MPB, on r2SCAN with the gap of HSE06 run on cubic strontium titanium oxide [Pm-3m] finished: shortest wavelength with anomalous dispersion in a waveguide = 699 nm
MPB, on r2SCAN+rVV10 with the gap of HSE06 run on AgIn5Te8 [P-42m] finished: shortest wavelength with anomalous dispersion in a waveguide = 1260 nm